Calculated properties

Cs$_2$Ge$_4$O$_7$ in P$\bar{3}$m1 was studied in DFT (r2SCAN), where its volume equals 19 Å³ per atom. Within r2SCAN+SOC, NaH$_2$I in Pmmn is found to have a VB spin splitting of 0.00 meV, a valence-band spin-splitting strength α$_v$ of 0.00 eV Å, a SOC-induced conduction-band spin splitting of 0.00 meV and a spin-splitting coefficient α$_{CB}$ of 0.00 eV Å. CaXe$_4$F$_{20}$As$_2$ in P2$_1$ was studied in r2SCAN+rVV10 shifted to the HSE06 gap, where its absorption threshold for vertical transitions at α = 1 μm⁻¹ equals 5.25 eV, its computed offset of the absorption onset above the band gap equals 0.47 eV, its absorption threshold for vertical transitions at α = 10 μm⁻¹ equals 6.75 eV, its α at 589 nm (direct transitions only) equals 0.00 per μm and its theoretical maximum power conversion efficiency of a 0.5 μm thick solar cell from direct absorption equals 0.0 %. Within evGW0@PBEsol, Cd$_5$OTe$_4$ in I$\bar{4}$m2 ([001] axis strained uniaxially by -1.2%) is found to have a computed minimum vertical band gap of 1.069 eV. Within r2SCAN+SOC, PdF$_4$ in Fdd2 is found to have a VB spin splitting of 2 meV and a SOC-induced conduction-band spin splitting of 10 meV. Within DFT (r2SCAN), Fe$_6$MnGe$_6$ in P6/mmm is found to have a ρ × λ (worst axis) of 20.5 ×10⁻¹⁶ Ω m² and a transport spin polarization of 42 %. Bi$_4$As$_2$Se$_3$ in P$\bar{3}$m1 was studied in r2SCAN+D3(BJ), where its computed band-gap energy equals 0.5 eV. A P$_{S}$ center in Al$_2$AgLiS$_4$ in I$\bar{4}$ (1 of 16 replaced) was studied in hybrid DFT (HSE06), where its unit cell dimension a equals 5.668 angstrom, its c lattice constant equals 10.32 angstrom, its average bond length at the dopant site (4 nearest neighbors) equals 2.424 angstrom and its ΔV$_{atom}$/V$_{atom}$ equals 0.557 %. Ni$_2$RuFeY$_4$ in I4/mmm was studied in hybrid DFT (HSE06), where its minimum optical phonon frequency ω$_{min}$ at the Γ point (imaginary modes negative) equals 91.38 1/cm. Within DFT (r2SCAN), ZnRu in P4/nmm is found to have an unscreened intraband plasma energy of 3.37 eV, a minimum unscreened plasma energy over polarizations of 3.25 eV, a lowest plasmon energy of 12.34 eV, a solar absorptance α$_s$ (opaque) of 39 %, a daylight transmission at 10 nm thickness of 8 % and an energy width ΔE of the hyperbolic window of 0.00 eV. amorphous aluminum silicon oxynitride (Al$_{0.55}$Si$_{0.45}$O$_{1.171}$N$_{0.37}$) was studied in a learned potential, where its mass per unit volume equals 2.781 g/cm3, its total atomic number density equals 82.791 atoms/nm³ and its average cation CN equals 4.166. Within r2SCAN+U, hureaulite-type Co$_5$(HPO$_4$)$_2$(PO$_4$)$_2$·4H$_2$O is found to have an electron m* (∥ c) of 24 mₑ. Within DFT (r2SCAN), Ba6RhAg2 in P21/c is found to have a total magnetic moment per atom of 0.0 μB per atom. P63/mmc Ta3AlC2(0001) on P63/mmc SrAgP(10-10) was studied in r2SCAN+rVV10 with HSE06 band edges (remark: this method failed a lab check: a barrier's change between two metals on one substrate), where its electron Schottky barrier equals 1.00 eV and its hole Schottky barrier equals -0.06 eV. Within DFT (r2SCAN), Zn$_2$Cu$_3$ in Fdd2 is found to have an E$_f$ of -0.1 eV/atom. Within PBE0, Li$_{i}$–Fe$_{Ga}$ in beta-Ga$_2$O$_3$ in C2/m is found to have a charge-state transition level (2+/+) referenced to the VBM of 0.69 eV and a charge-state transition level (+/0) referenced to the VBM of 3.49 eV.